Simulation summary

Formula; Space group; Functional; Sommerfeld coefficient [mJ/(mol K²)]
TaGe; Pnma; PBEsol with the coupling to phonons; 8.14
BaPd3Ge; Imma; PBEsol with the coupling to phonons; 6.46
AgCd5; Cm; PBEsol with the coupling to phonons; 3.79
LiLa2O3; Immm; PBEsol with the coupling to phonons; 4.60